At the r2SCAN-L level, Hg5STe5Zn (P3m1) shows a cell volume of 400.9 Å³ and a number of atoms in the cell of 12. At the DFT-r2SCAN level, Cu3SbZn2 (P-3m1) shows a conventional cell volume of 89.93 Å³ and a number of atoms in the cell of 6. At the N12 level, BaRuTe (P-6m2) shows a volume of the unit cell of 83.79 Å³ and a number of formula units Z of 1. At the DFT-PBEsol level, C4Ca3Mn (C2/m) shows a unit-cell volume of 242.1 Å³ and a number of atoms in the cell of 16.